CaLaSe2 (space group P4/mmm) by DFT (r2SCAN) -> elastic Debye temperature 294.8 K
Ca2 O8 Pa1 Pu1 (space group Cmmm) by DFT (r2SCAN) -> calculated band gap 1.36 eV
Al7 F2 Ga7 O12 (space group P-1), dopants on nearby sites by DFT (r2SCAN) (remark: doubtful) -> interaction energy of the pair (negative for attraction) -0.118 eV
Hf2 Pa1 Se6 (space group C2/m) by hybrid DFT (HSE06) -> sizes of the largest moments within atomic spheres (Pa) 0.92 μB
Co3 Li2 O6 (space group P-3m1) by r²SCAN+U+rVV10 -> largest atomic moment 0.94 μB, magnetisation 0.00 T, lead of parallel spins over the best other order -31 meV per magnetic atom
CaCuGa4 (space group Cmcm) by DFT (r2SCAN) -> colour CIELAB (L*) 88, colour CIELAB (a*) 0.00, colour CIELAB (b*) 3, colour CIELAB (C*) 3
V3Ta5 (space group P4/mmm), +2% biaxial strain in the (001) plane by PET-OMat-S (machine-learned potential) -> energy relative to the unstrained cell 6.730 meV/atom, mean in-plane stress, positive in tension 3.188 GPa
Br8 Mg3 Sn1 (space group R-3m) by r²SCAN+rVV10 -> calculated least direct gap with spin-orbit coupling 3.35 eV
Sn(100) on Al-ended Ti3AlC2(0001) (312 MAX structure) by r²SCAN+rVV10 -> work of separation 1.46 J/m², work of adhesion (at most twice the metal's surface energy) 1.19 J/m², contact angle 0 degrees, spacing 2.51 Å
BaCu2GaSe4 (space group I-42m) by DFT (r2SCAN) -> resistivity times mean free path along worst axis 63.8 ×10⁻¹⁶ Ω m², spin polarisation of current -15 %
CdMg2Zn2STe4 (space group Cm) by MACE-MPA-0 (machine-learned potential) -> transverse speed of sound in a polycrystal 1.919 km/s, elastic Debye temperature 204.3 K
Ga1 Mn2 Ta1 (space group P4/mmm), +1.2% isotropic strain within the (001) plane by DFT (PBEsol) -> density of states within about 0.2 eV of the Fermi level 0.703 states/eV per atom, mean Fermi velocity 2.328 10⁵ m/s, spin polarisation near the Fermi level -70.49 %, largest spin moment on one atom 1.200 μB, magnetocrystalline anisotropy (positive for an easy axis) 0.268 meV/atom, magnetocrystalline anisotropy per volume (positive for an easy axis) 3.264 MJ/m³